Calculations on RbPuMo2O8 [P-3m1] with r²SCAN yield a conventional cell volume of 244.8 Å³ and a number of atoms in the cell of 12.
Calculations on Pb2ZrHfO6 [P4/mmm] with SevenNet-l3i5 (machine-learned potential) yield a cell volume V of 146.3 Å³, a number of formula units Z of 1 and a volume per atom of 14.63 Å³.
Calculations on Ta5VAu2 [P-4m2] with PET-OMat-S (machine-learned potential) yield a unit-cell volume of 139.2 Å³ and a number of formula units Z of 1.
Calculations on TiGeO4 [Cmcm] with r²SCAN yield a volume of the conventional unit cell (Z = 4) of 278.4 Å³ and a volume per atom of 11.60 Å³.
With BEEF-vdW, we obtain for α-Sr3(PO4)2 a unit cell volume (hexagonal axes, Z = 3) of 521.4 Å³.
Calculations on Rb2PdAgF6 [I4/mmm] with PET-MAD-S 1.6 (machine-learned potential) yield a volume of the unit cell (20 atoms) of 325.0 Å³.
With PBEsol, we obtain for Al3AsSb2 [P3m1] a unit-cell volume (6 atoms) of 162.9 Å³ and a volume per atom of 27.14 Å³.
Calculations on NiAuSn4 [P21/c] with SevenNet-l3i5 (machine-learned potential) yield a unit cell volume of 277.8 Å³ and a number of formula units Z of 2.
Calculations on 3R-WS2 with LDA yield a cell volume V (hexagonal axes) of 153.3 Å³ and a number of atoms in the cell of 9.
With PET-OMAD-S (machine-learned potential), we obtain for TiTaMo2 [Cmcm] a cell volume V of 253.4 Å³ and a number of formula units Z of 4.
Calculations on CuZn2GaS4 [I-4] with PET-OMAD-S (machine-learned potential) yield a unit cell volume of 299.6 Å³ and a number of formula units Z of 2.
With rVV10, we obtain for In2Cu3 [R-3m] (remark: doubtful: it relaxed to a cell whose proportions differ from the given one's by over 8%) a cell volume (hexagonal axes) of 274.1 Å³ and a number of atoms in the cell of 15.
With r²SCAN, we obtain for Sc3Np(BO3)4 [C2] a volume of the unit cell of 441.6 Å³ and a number of atoms in the cell of 40.
Calculations on Ag4Zn3 [I4/mmm] with r²SCAN (remark: doubtful: it relaxed to a cell whose proportions differ from the given one's by over 8%) yield a conventional cell volume of 221.7 Å³ and a number of atoms in the cell of 14.
Calculations on In4BP3Sb2 [Cm] with HSEsol yield a unit cell volume (20 atoms) of 496.6 Å³ and a volume per atom of 24.83 Å³.
With r2SCAN+D3(BJ), we obtain for TaTi2Se6 [C2/m] a conventional cell volume (Z = 2) of 404.9 Å³.
Calculations on In2Ga5PSb6 [R3m] with r²SCAN yield a cell volume (hexagonal axes) of 1234 Å³ and a number of formula units Z of 3.
Calculations on HfMoN2 [P-6m2] with PBE yield a unit cell volume (Z = 1) of 44.13 Å³ and a volume per atom of 11.03 Å³.
With r²SCAN, we obtain for Ca3ErGa2 [P21/m] a conventional cell volume of 332.6 Å³ and a number of formula units Z of 2.
Calculations on ZnO with r2SCAN+D3(BJ) yield a cell volume V of 46.62 Å³ and a number of formula units Z of 2.
With PBE0, we obtain for hexagonal FeGe [P6/mmm] a cell volume V (6 atoms) of 93.60 Å³.
Calculations on Fr2KCmF6 [I4/m] with r²SCAN yield a volume of the unit cell (20 atoms) of 451.0 Å³.
With r²SCAN, we obtain for LiHf3N4 [I4/mmm] a unit cell volume of 177.9 Å³ and a number of formula units Z of 2.
With vdW-DF-cx, we obtain for perovskite KMgF3 [Pm-3m] a unit-cell volume (5 atoms) of 64.65 Å³.